formula & symmetry & method & remark & result \\
\hline
Cu$_{2}$CdO$_{4}$ & I4$_{1}$/a & a photodiode's simulation (drift-diffusion, with HSE06's gap and AMSET on r2SCAN+U's bands) & - & photodetector bandwidth 0.54 GHz; bandwidth-efficiency product 0.33 GHz; photocurrent density at saturation 150.9 A/cm²; quantum efficiency at a wavelength of 670 nm 61 % \\
2H-WSe$_{2}$ & - & a photodiode's simulation (drift-diffusion, with HSE06's gap and carriers and r2SCAN+rVV10's spectrum) & for evenly absorbed light, since the calculation absorbs none & photodetector bandwidth 70.65 GHz; photocurrent density at saturation 38254.3 A/cm² \\